Simulation summary

Within PBE, HfSi2N4 [Cc] is found to have a volume of the conventional unit cell (28 atoms) of 304.1 Å³. HfPtS4 [C2/m] was studied in PET-OMat-S+D3(BJ) (machine-learned potential), where its unit cell volume equals 240.5 Å³ and its number of atoms in the cell equals 12. MnFe4Ga [P3m1] was studied in r2SCAN, where its unit cell volume (Z = 1) equals 72.24 Å³ and its volume per atom equals 12.04 Å³. In2Ga2PSbAs2 [Pm] was studied in LDA, where its volume of the unit cell equals 204.2 Å³ and its number of formula units Z equals 1.